Calculated properties

Interstitial Ag in Bi3ScO6 (R-3) was studied in the study of a defect (r²SCAN, against HSE06's band edges), where its ΔE_f of the defect at midgap under optimal growth conditions for its formation equals 2.05 eV and its formation energy of the interstitial with the Fermi level at midgap, referenced to the pure element equals 2.05 eV.
intermetallic LaZn (Pmma) was studied in DFT-r2SCAN, where its unscreened intraband plasma energy equals 4.11 eV, its lowest principal unscreened plasma frequency equals 3.73 eV, its first (lowest) plasmon energy equals 11.82 eV, its −ε_1/ε_2 at 633 nm equals 0.33, its solar absorptance α_s (opaque) equals 37 % and its light transmittance τ_v of a 10 nm layer equals 22 %.
a-Te0.59Ge0.35Sb0.06 was studied in r²SCAN with HSE06's shift (remark: a learned potential made the glass; this method failed a lab check: Tauc gap, between like materials), where its calculated E_g (Tauc) equals 0.292 eV.
Within DFT-r2SCAN, intermetallic ZrInGa2 (P4/mmm) is found to have a ⟨q_Bader⟩(Zr) of 1.28 e, a ⟨q_Bader⟩(In) of -0.21 e and a ⟨q_Bader⟩(Ga) of -0.53 e.